| compound | space group | functional | remark | result |
|---|---|---|---|---|
| HgZnMgO$_{3}$ | P2/m | CAM-B3LYP+SOC | - | unit cell volume (Z = 2) 143.6 Å³ |
| La2(CN2)3 | R-3c | r2SCAN | - | unit cell volume (hexagonal axes) 1280 Å³; number of atoms in the cell 66 |
| Bi$_{2}$O$_{3}$ | Pnma | r²SCAN+rVV10 | - | cell volume V (20 atoms) 347.6 Å³ |
| ZnCd$_{2}$CaSe$_{4}$ | I$\bar{4}$2m | r²SCAN+rVV10 | - | conventional cell volume 449.9 Å³; number of atoms in the cell 16 |
| Rb$_{2}$SbF$_{5}$ | Cmcm | HSE06 | - | unit-cell volume 642.9 Å³; number of formula units Z 4 |
| PbTe | P6$_{3}$mc | GFN1-xTB (tight binding) | doubtful: it relaxed to a cell whose proportions differ from the given one's by over 8% | unit cell volume 259.9 Å³; number of atoms in the cell 8; volume per atom 32.49 Å³ |
| Cd$_{6}$PbS$_{7}$ | R3m | PET-OMat-S (machine-learned potential) | - | unit-cell volume (hexagonal axes) 1150 Å³; number of atoms in the cell 42; volume per atom 27.38 Å³ |
| AlAu$_{2}$Zn | P4/mmm | PBEsol | - | unit cell volume 62.30 Å³; number of formula units Z 1 |
| TaMoIr3Co3 | Amm2 | r2SCAN | doubtful: the cells may be in different spin or electronic states, so their differences needn't come from the stated change | cell volume V (Z = 2) 211.6 Å³ |
| Ga$_{7}$P$_{6}$As | Cm | GFN1-xTB (tight binding) | - | unit-cell volume 635.6 Å³; number of atoms in the cell 28 |
| InSc$_{3}$O$_{2}$ | Pmmn | r2SCAN | - | cell volume (Z = 2) 215.8 Å³ |
| ZrLiP | Pnma | r2SCAN | - | volume of the conventional unit cell (12 atoms) 186.7 Å³ |
| K$_{2}$Se$_{3}$ | Cmc2$_{1}$ | PBEsol | - | unit cell volume 583.3 Å³; number of formula units Z 4 |
| TiPd5Si | P4/mmm | optB88-vdW | - | cell volume 107.6 Å³; number of atoms in the cell 7 |
| BiVTi$_{2}$ | P4/mmm | r2SCAN | - | unit cell volume (4 atoms) 70.95 Å³ |
| NbScGe | I4/mmm | r2SCAN | - | unit cell volume 226.3 Å³; number of formula units Z 4 |
| NbZr$_{2}$Hf$_{3}$N$_{6}$ | P3m1 | PET-OMAD-S (machine-learned potential) | - | unit-cell volume (Z = 1) 135.8 Å³; volume per atom 11.31 Å³ |
| ordered Sr$_{0.5}$Ca$_{0.5}$Al | Amm2 | r2SCAN | - | unit cell volume (8 atoms) 250.9 Å³ |
| SnTi$_{4}$C$_{2}$P | P$\bar{6}$m2 | PET-OMat-S (machine-learned potential) | - | cell volume 110.6 Å³; number of formula units Z 1; volume per atom 13.82 Å³ |
| AlTlHg$_{2}$Cl$_{4}$ | Cm | PBEsol | - | conventional cell volume 493.1 Å³; number of formula units Z 2; volume per atom 30.82 Å³ |
| Hf2Se3 | Cc | r2SCAN | - | volume of the unit cell (40 atoms) 900.0 Å³ |
| TlBCl4 | I-42m | r2SCAN | - | unit cell volume (12 atoms) 345.4 Å³ |
| Hf$_{4}$SiC$_{3}$ | P6$_{3}$/mmc | r2SCAN | - | volume of the unit cell (16 atoms) 223.3 Å³ |
| Zn$_{3}$Au$_{2}$ | P$\bar{3}$m1 | HSE06 | - | conventional cell volume 87.96 Å³; number of formula units Z 1 |
| CsCl-type AuLu | - | PET-MAD-S 1.6 (machine-learned potential) | - | cell volume V (Z = 1) 42.63 Å³ |
| K4Na2PSb | P-6m2 | HSE06 | - | cell volume 273.3 Å³; number of formula units Z 1 |
| ordered PbBrI$_{0.25}$Cl$_{0.75}$ | Cm | rVV10 | - | unit cell volume 820.2 Å³; number of atoms in the cell 24 |
| BaC4O4 | I4/mcm | r2SCAN | - | cell volume V 504.0 Å³; number of formula units Z 4 |
| RuTiO$_{4}$ | P2$_{1}$/c | r2SCAN | - | volume of the conventional unit cell 125.7 Å³; number of formula units Z 2 |
| InBiSb2 | P-4m2 | PBE | - | volume of the unit cell 166.0 Å³; number of atoms in the cell 4; volume per atom 41.51 Å³ |
| Cu2SiO3 | Cmc21 | PET-OMAD-S (machine-learned potential) | - | unit cell volume (Z = 4) 283.7 Å³ |
| Ga2BSb3 | Cc | LDA | - | unit cell volume 569.3 Å³; number of atoms in the cell 24; volume per atom 23.72 Å³ |